First-principles data

compound & symmetry & functional & remark & result \\
\hline
GeSi:Ga,Sb (10% Si, N_Ga = 10^20.45 cm⁻³, N_Sb = 10^20 cm⁻³, T_growth = 900 °C) & - & HSE (25% exact exchange in Si, 33% in Ge) defect energies with mass action & - & log10 of the holes per cm³ 20.26; log10 of the solubility per cm³ 20.75 \\
NaCaAs & P4/nmm & PET-OMAD-S+D3(BJ) (machine-learned potential) & doubtful: the cell is unstable against strain in DFT & elastic constant C11 41.49 GPa; elastic constant C12 5.84 GPa; elastic constant C13 23.15 GPa; elastic constant C33 49.06 GPa; elastic constant C44 -1.17 GPa \\
CoCrO(PO₄) & C2/m & r2SCAN+U & - & net moment 0.0 μB/atom \\
Ca2Bi2TeCl5 & R-3m & hybrid DFT (HSE06) & - & theoretical least direct gap 0.53 eV \\